Computed values

HfNi3 (Pmmn) by r²SCAN+rVV10 => modulus of elasticity in shear 78 GPa, Young's modulus E 208 GPa
BiNaSSe (R3m, #160) by r²SCAN+rVV10 => modulus of elasticity in shear 27.1 GPa, Young's modulus E 67.4 GPa, ν 0.24, mass density 5.72 g/cc, bulk modulus (K) 42.9 GPa, universal anisotropy index A^U 0.59
Ba2Nd2Fe4O11 (Cmmm) by r²SCAN+U => modulus of elasticity in shear 83.8 GPa, Young's modulus E 214 GPa, ν 0.28, mass density 6.57 g/cc, bulk modulus (K) 159 GPa, universal anisotropy index A^U 0.21
Mg2Pt3Sb (R-3m) by r²SCAN => modulus of elasticity in shear 56.0 GPa, Young's modulus E 149 GPa, ν 0.33, mass density 11.5 g/cc, bulk modulus (K) 144 GPa, universal anisotropy index A^U 0.94